Calculated properties

## SrMn$_2$O$_5$ (space group Cmmm, orthorhombic)
r2SCAN+U results
volume of the unit cell: 168.0 Å³
number of formula units Z: 2

## GaAlAsP (space group R3m, rhombohedral)
DFT (r2SCAN) results
volume of the unit cell (hexagonal axes): 259.1 Å³
number of formula units Z: 3
volume per atom: 21.59 Å³